First-principles data

- hexagonal CoZr3Hf3As2 in P-62m: DFT-r2SCAN field gradient Vzz (Hf) -12.4 ×10²¹ V/m², field gradient's asymmetry (Hf) 0.23, quadrupole coupling size (Hf) 1011 MHz, highest NQR line (Hf) 215 MHz, field gradient Vzz (Zr) -5.38 ×10²¹ V/m², field gradient's asymmetry (Zr) 0.88
- Al (110) [Fm-3m]/Bi2O2Se (103) [I4/mmm] junction: r²SCAN+rVV10 shortest distance across 1.82 Å
- tetragonal Fe5TiZr4 in P4/mmm: DFT-r2SCAN interband ε2 (0.5 eV) 42, interband ε2 (0.75 eV) 18, interband ε2 (1 eV) 18, interband ε2 (1.25 eV) 19, interband ε2 (1.5 eV) 20, interband ε2 (2 eV) 18
- tetragonal HgAg2SiSe4 in I-42m, electron transport: r²SCAN+SOC (remark: The undoped crystal's own electrons and holes change the coefficient by 10 μV/K or more up to 10¹⁸ per cm³ at 600 K and up to 10¹⁹ at 900 K, and the second set's often at heavier doping and lower temperature too. Those values hang on the gap, and on giving electrons and holes the same relaxation time. r2SCAN usually makes a gap too narrow. HSE06 gives these bands a gap of 0.94 eV) highest power factor over relaxation time (300 K) 1.1 ×10¹⁰ W/(m K² s), highest power factor over relaxation time (600 K) 5.3 ×10¹⁰ W/(m K² s), highest power factor over relaxation time (900 K) 14 ×10¹⁰ W/(m K² s)
- Fe3MoO6 in Ia-3: r²SCAN+U shear modulus 72 GPa, Young's modulus 194 GPa
- tetragonal AlNi2Ti2 in P4_2/mnm: DFT-r2SCAN nearest neighbours (Ti–Ni) 2.44 Å, nearest neighbours (Ni–Al) 2.64 Å
- tetragonal CoFe6Mn in P4/mmm: SevenNet-l3i5 (machine-learned potential) shear modulus (Hill average) 60.51 GPa, Young's modulus (Hill average) 156.5 GPa, elastic constant C11 305.7 GPa, elastic constant C12 23.89 GPa, elastic constant C13 110.2 GPa, elastic constant C33 117.4 GPa
- rhombohedral Sb2S2Se in R3m: rev-vdW-DF2 bulk modulus 38 GPa
- monoclinic NaAgC2N2 in C2/c: r²SCAN shifted to the HSE06 gap onset of direct absorption at 1 per μm 3.90 eV, calculated onset above band gap 0.20 eV, onset of direct absorption at 10 per μm 3.96 eV, direct absorption at 589 nm 0.00 per μm, efficiency of an ideal solar cell 0.5 μm thick by direct absorption 0.1 %
- hexagonal indium(I) chloride in P6_3/mmc: DFT-r2SCAN calculated smallest direct gap 2.776 eV
- tetragonal Bi2Ba4Se in I4/mmm: vdW-DF-cx calculated band gap 0.34 eV
- hexagonal Ni3Mn in P6_3/mmc: r²SCAN+SOC spin magnetisation 1.50 T; vs measured: Ni3Mn (Pm-3m): saturation magnetisation 1.09 T (0 K, atomically ordered, absolute saturation)